Calculated properties

crystal	symmetry	functional	result
Na2ThP2	P-3m1	r²SCAN+rVV10	lowest optical vibration at Γ 122 cm⁻¹; highest vibration at Γ, with the longitudinal shift 316 cm⁻¹; mean frequency of the polar vibrations 160 cm⁻¹
LiCaN	Pnma	r²SCAN+rVV10	lowest optical vibration at Γ 131 cm⁻¹; highest vibration at Γ, with the longitudinal shift 632 cm⁻¹
Na2LiAlF6	P21/c	r²SCAN+rVV10	lowest optical vibration at Γ 100 cm⁻¹; highest vibration at Γ, with the longitudinal shift 707 cm⁻¹
ZnCl2	R3	r²SCAN+rVV10	lowest optical vibration at Γ 64 cm⁻¹; highest vibration at Γ, with the longitudinal shift 324 cm⁻¹; mean frequency of the polar vibrations 122 cm⁻¹
KBeBO3	Cc	r²SCAN+rVV10	lowest optical vibration at Γ 42 cm⁻¹; highest vibration at Γ, with the longitudinal shift 1430 cm⁻¹
Sr(SeCN)2	C2/c	r²SCAN+rVV10	lowest optical vibration at Γ 28 cm⁻¹; highest vibration at Γ, with the longitudinal shift 2116 cm⁻¹
Li3AlAs2	Ibam	r²SCAN+rVV10	lowest optical vibration at Γ 53 cm⁻¹; highest vibration at Γ, with the longitudinal shift 487 cm⁻¹
SbTeI	C2/m	r²SCAN+rVV10	lowest optical vibration at Γ 43 cm⁻¹; highest vibration at Γ, with the longitudinal shift 179 cm⁻¹; mean frequency of the polar vibrations 49 cm⁻¹